Calculated properties

V₄GaPN₂ (P6̄m2, No. 187); r²SCAN; volume of the conventional unit cell (Z = 1) 90.56 Å³
Co₅S₄Br₂ (P3̄m1, No. 164); r2SCAN+rVV10; conventional cell volume 204.3 Å³; number of atoms in the cell 11; volume per atom 18.57 Å³
Co₃NiAg₂Al₁₅ (Cm, No. 8); GGA-PBEsol; volume of the unit cell (Z = 2) 612.4 Å³; volume per atom 14.58 Å³
C14N2H6TeSe (P1); rVV10 (remark: doubtful: the cell isn't fully relaxed); cell volume V 288.0 Å³; number of atoms in the cell 24
AuCu₂PSe₄ (I4̄2m, No. 121); optB88-vdW; cell volume (16 atoms) 370.1 Å³
Ni₃Se₄O₁₀Cl₂ (C2/m, No. 12); r2SCAN+U; volume of the unit cell 555.6 Å³; number of formula units Z 2
N2S3O (Cc); r2SCAN+rVV10; volume of the unit cell (24 atoms) 434.2 Å³; volume per atom 18.09 Å³
K2MgTe2 (P-4m2); r2SCAN+rVV10; unit-cell volume (5 atoms) 174.4 Å³
Zr₆FeBi₂ (P6̄2m, No. 189); MACE-MPA-0 (machine-learned potential); unit cell volume 199.9 Å³; number of atoms in the cell 9; volume per atom 22.21 Å³
Ti₂SnMoS₈ (C2/m, No. 12); GFN1-xTB (tight binding); unit-cell volume 452.3 Å³; number of atoms in the cell 24; volume per atom 18.84 Å³
LiAg₂SbS₄ (I4̄, No. 82); PET-OMat-S (machine-learned potential); volume of the unit cell 381.4 Å³; number of atoms in the cell 16
Ta₃Au (Cmmm, No. 65); vdW-DF-cx; unit cell volume (8 atoms) 139.6 Å³; volume per atom 17.44 Å³
NbRhGe (F-43m); MACE-MPA-0 (machine-learned potential); unit-cell volume 217.9 Å³; number of formula units Z 4
BaCu2Al (Pmmn); vdW-DF2; unit cell volume 200.4 Å³; number of atoms in the cell 8
CeSe2I2 (C2/m); r2SCAN+rVV10; unit cell volume (Z = 4) 726.2 Å³; volume per atom 36.31 Å³
Zr2CS (R3m); PET-OMat-S (machine-learned potential); cell volume V (hexagonal axes, 12 atoms) 185.7 Å³; volume per atom 15.48 Å³
CuIn₂Se₃Cl (Cm, No. 8); HSE; unit-cell volume 396.4 Å³; number of atoms in the cell 14
Sc₂MoGeC (Cmcm, No. 63); r²SCAN; unit cell volume 315.4 Å³; number of formula units Z 4; volume per atom 15.77 Å³
Ta₂ZrSi₃C₆ (P3m1, No. 156); GGA-PBEsol; unit cell volume (12 atoms) 149.3 Å³
LiZnSeCl (R3m, No. 160); PET-OMAD-S (machine-learned potential); volume of the conventional unit cell (hexagonal axes) 261.8 Å³; number of atoms in the cell 12; volume per atom 21.82 Å³
WO3 (P4/nmm); WC; cell volume 111.3 Å³; number of atoms in the cell 8; volume per atom 13.92 Å³
4H-zinc(II) sulfide; SevenNet-l3i5 (machine-learned potential); unit cell volume (8 atoms) 162.0 Å³
C15 ZrZn2 (Fd-3m); GGA-PBEsol; volume of the conventional unit cell (24 atoms) 386.6 Å³
Ti₂PtAg (P4/mmm, No. 123); EAM (force field); volume of the unit cell (4 atoms) 67.10 Å³; volume per atom 16.78 Å³